{"compound": "CoCu", "space_group": "P-6m2", "method": "DFT-PBEsol", "magnetic moment per formula unit [μB]": 1.58}
{"compound": "Mn3V2Ge", "space_group": "No. 71", "method": "DFT-r2SCAN", "M_tot [μB per formula unit]": 5.00}
{"compound": "ZnIn2SnP4", "space_group": "P-42m", "method": "r2SCAN+rVV10", "total spin moment [μB/formula unit]": 0.00}
{"compound": "HgKAs", "space_group": "No. 194", "method": "DFT-HSE06", "net moment [μB/formula unit]": 0.00}
{"compound": "lithium niobate-type MgGeO3", "method": "DFT-r2SCAN", "magnetic moment [μB per formula unit]": 0.00}
{"compound": "Al2HfS4", "space_group": "P3m1", "method": "r2SCAN+rVV10", "magnetic moment [μB per formula unit]": 0.00}
{"compound": "AuBe5-type Ni5Zr", "method": "DFT-r2SCAN", "magnetic moment per formula unit [μB]": 1.55}
{"compound": "AlGa2Te3", "space_group": "No. 12", "method": "r2SCAN+rVV10", "total magnetization per formula unit [μB]": 0.00}